1. MgIrO4 [Pnc2]: r2SCAN meta-GGA elastic constant C11 287 GPa, elastic constant C12 99.4 GPa, elastic constant C13 87.7 GPa, elastic constant C22 205 GPa, elastic constant C23 150 GPa, elastic constant C33 321 GPa
2. Ga3Al8 [C2/m]: r2SCAN meta-GGA elastic constant C44 28.0 GPa, elastic constant C55 22.9 GPa, elastic constant C66 33.6 GPa, elastic constant C15 -2.3 GPa, elastic constant C25 0.2 GPa, elastic constant C35 -2.8 GPa
3. AlP3N3HBr4Cl6 [P-1]: r2SCAN+rVV10 elastic constant C24 -1.4 GPa, elastic constant C25 0.3 GPa, elastic constant C26 -0.4 GPa, elastic constant C34 -0.3 GPa, elastic constant C35 -2.4 GPa, elastic constant C36 1.6 GPa
4. LaPdSi [P63/mmc]: r2SCAN meta-GGA elastic constant C11 158 GPa, elastic constant C12 98.6 GPa, elastic constant C13 61.6 GPa, elastic constant C33 125 GPa, elastic constant C44 30.7 GPa